Calculated properties

Al2 La1 Sc1 Si2 in P$\bar{3}$m1 by LAK -> unit cell volume (Z = 1) 124.0 Å³
Ca1 Gd2 N2 in P4/nmm by DFT-r2SCAN -> unit cell volume (10 atoms) 193.6 Å³
Be3 Cd2 Se3 Te3 Zn1 in P31m by PET-MAD-S 1.6+D3(BJ) (machine-learned potential) -> unit cell volume 289.7 Å³, number of atoms in the cell 12
Ga2 Mn1 Se4 in I$\bar{4}$2m by DFT-r2SCAN -> unit cell volume (14 atoms) 349.1 Å³
Cs2Li2Br3Cl in P4mm by PET-OMat-S (machine-learned potential) -> unit cell volume 268.7 Å³, number of formula units Z 1
Al1 Mo4 Ni1 Rh2 in P4/mmm by DFT-PBEsol -> unit cell volume (8 atoms) 112.6 Å³
double perovskite Ba$_{2}$YNbO$_{6}$ by MACE-MPA-0 (machine-learned potential) -> unit cell volume 626.9 Å³, number of atoms in the cell 40
AgInSe2 in Pmn21 by DFT-r2SCAN -> unit cell volume (Z = 2) 227.1 Å³
Ag1 Cd2 Rb1 in R3m by vdW-DF3-opt2 -> unit cell volume (hexagonal axes) 387.2 Å³, number of formula units Z 3, volume per atom 32.27 Å³
Ti2Hg5C in P-3m1 by DFT-r2SCAN -> unit cell volume 152.3 Å³, number of formula units Z 1
ordered Hg$_{0.75}$Zn$_{0.25}$Se in I$\bar{4}$2m by DFT-r2SCAN -> unit cell volume (16 atoms) 442.3 Å³, volume per atom 27.64 Å³
Ba1 Br3 Rb1 in Pnma by r²SCAN+rVV10 -> unit cell volume (Z = 4) 825.4 Å³